First-principles data

Within r²SCAN+U, a (010) slab of MnTiO4 [Cmmm] is found to have a surface energy of 0.99 J/m2.

A (105) slab of LaRhAs [I41md] was studied in r2SCAN, where its surface energy equals 1.19 J/m2.

Within r2SCAN, a (001) slab of MgVO2 [I41/amd] is found to have a surface energy of 1.31 J/m2.

Within r²SCAN+rVV10, a (110) slab of Sr4Bi3Te [Im-3m] is found to have a surface energy of 0.40 J/m2.

A (110) slab of WCo2Al [P4/mmm] (7.6 Å thick layer) was studied in PBEsol, where its surface energy equals 3.07 J/m2.

A (100) slab of Mg5TiZn6 [Cmmm] (top layer Mg5TiZn6, then Mg5TiZn6) was studied in r2SCAN, where its surface energy equals 0.96 J/m2.

A (011) slab of strontium gallate [P21] was studied in r2SCAN, where its surface energy equals 1.13 J/m2.

A (111) slab of Co3CdN [Pm-3m] (top layer half a layer of N, then Co3Cd) was studied in r2SCAN, where its surface energy equals 1.54 J/m2.

Within r2SCAN, a (210) slab of NbPtSi [Pnma] (top layer Si, then Nb) is found to have a surface energy of 1.90 J/m2.

Within r2SCAN, the (101) surface of Nb2Mn [I4/mmm] (no spin) is found to have a surface energy of 2.83 J/m2.

The (131) surface of VW [Cmmm] was studied in r2SCAN, where its surface energy equals 3.13 J/m2.

Within r2SCAN, a (001) slab of Ga7AlO12 [P-1] (top layer O, then 2 Ga, O and O) is found to have a surface energy of 1.66 J/m2.

A (100) slab of WRu3 [I4/mmm] (7.6 Å thick layer) was studied in HSE06 (remark: doubtful: it includes the strain energy of another functional's geometry), where its surface energy equals 3.38 J/m2.

Within r2SCAN, a (103) slab of Y3ZnAl2 [P4/mmm] (top layer Y3ZnAl2, then Y3ZnAl2) is found to have a surface energy of 1.16 J/m2.

A (11-20) slab of GaSCl [P3m1] was studied in r²SCAN+rVV10, where its surface energy equals 0.48 J/m2.

A (0001) slab of Na6Th7GeF30 [R-3] was studied in r2SCAN (remark: may be polar), where its surface energy equals 0.61 J/m2.

Within r2SCAN, the (001) surface of BaCu2S2 [I41/amd] is found to have a surface energy of 0.37 J/m2.

Within r2SCAN, the (103) surface of Ti2FeRu4RhB2 [P2/m] is found to have a surface energy of 2.71 J/m2.

Within r²SCAN+rVV10, the (10-1) surface of SrBi2O4 [C2/c] is found to have a surface energy of 0.38 J/m2.

Within r2SCAN, a (001) slab of SrMg3Ga [P21/m] (top layer Mg, then Sr) is found to have a surface energy of 0.61 J/m2.

Within r²SCAN+U, a (010) slab of Mn5SiO12 [P-1] is found to have a surface energy of 1.49 J/m2.

The (10-11) surface of Cs4MnCl6 [R-3c] was studied in r²SCAN+U+rVV10, where its surface energy equals 0.27 J/m2.

Within r2SCAN, a (1-11) slab of Ag2F5 [P-1] (remark: may be polar) is found to have a surface energy of 0.40 J/m2.

A (0001) slab of Mn7Pt2I14 [P-3] was studied in r²SCAN+U+rVV10, where its surface energy equals 0.11 J/m2.

Within r2SCAN, a (301) slab of pentaniobium trisilicide [I4/mcm] is found to have a surface energy of 2.52 J/m2.

A (001) slab of Ca3GaAs3 [Pnma] was studied in r2SCAN, where its surface energy equals 0.61 J/m2.

Within rMS-RPBEl, a (010) slab of HfIn2 [Cmmm] (13.5 Å thick layer) (remark: doubtful: it includes the strain energy of another functional's geometry) is found to have a surface energy of 1.13 J/m2.

Within r2SCAN, the (001) surface of Sc5As4Te [Immm] (ending in half a plane of ScTe over As) is found to have a surface energy of 0.73 J/m2.

Within r2SCAN, the (001) surface of Na3BeAlSi2O8 [P21212] (ending in BeO2 over 2 Na) is found to have a surface energy of 1.55 J/m2.

Within r2SCAN, a (10-11) slab of Ca7GeTe8F48 [R3m] is found to have a surface energy of 0.23 J/m2.

The (10-1) surface of Ag16Cu8RhP7Se32 [P1] was studied in r2SCAN, where its surface energy equals 0.25 J/m2.

Within r2SCAN, a (001) slab of GdPd2Ge2 [I4/mmm] (top layer half a layer of Gd, then Ge) is found to have a surface energy of 1.35 J/m2.